Calculations on K2HBr in Pnma, No. 62 with r²SCAN+rVV10 yield a m*_DOS (electrons) of 1.0 m_e, an effective density of states in the conduction band at 300 K of 2.6e+19 cm⁻³, an energy separation to the next conduction band of 0.00 eV, an effective mass of holes of 3.5 m_e, an effective hole mass for density of states calculations of 4.8 m_e and an effective density of states in the valence band at 300 K of 2.6e+20 cm⁻³.
Calculations on the Ag 3d core level of L12-ordered Cu3Ag (reference: silver, in space group 225) with r²SCAN yield a binding energy relative to the Fermi level of 368.58 eV, a core-level binding energy shift of 0.28 eV, an initial-state core-level shift of 0.48 eV and a final-state contribution to the CLS of -0.20 eV.
Calculations on Ti2VRu in P4/mmm with r²SCAN yield a ⟨q_Bader⟩(Ti) of 1.15 e, a ⟨q_Bader⟩(V) of -0.49 e and a ⟨q_Bader⟩(Ru) of -1.80 e.
With r²SCAN, we obtain for InGa3 intermetallic in P63/mmc, No. 194 a ratio of absorption cross-section to particle volume for a small sphere suspended in water at wavelengths of 400 to 700 nm of 1.9 μm²/μm³ and a ratio of absorption cross-section to particle volume for a small sphere suspended in water at wavelengths of 700 to 1350 nm of 0.56 μm²/μm³.